DFT results

With r2SCAN+D3(BJ), we obtain for MgVAsO2F8 [Cm] (remark: doubtful: two programs disagree under rVV10) a mean first-shell distance at the As site of 1.591 Å.
With HSE06+D3, we obtain for As2OS2 [C2/m, no. 12] a mean first-shell distance at the As site of 2.315 Å.